DFT-r2SCAN predicts that MnNi3Al4 in #47 has a total magnetic moment per formula unit of 0.00 μB. DFT-r2SCAN gives CsAu(IO3)4 in #82 a total magnetic moment per formula unit of 0.00 μB. DFT-r2SCAN gives manganese aluminum boride MAB phase (remark: other calculations of this phase find no net moment) a total magnetic moment per formula unit of 0.95 μB. DFT-PBEsol predicts that Ag5Ni3 in Amm2 (remark: another spin order may be lower) has a total magnetic moment per formula unit of 1.14 μB.